DFT results

At the r²SCAN+rVV10 level, Rb3OF (C2/c) shows an energy above hull (E_hull) of 74 meV/atom, a cohesive energy of the solid of 3.01 eV atom⁻¹ and a mass per unit volume of 3.40 g cm⁻³.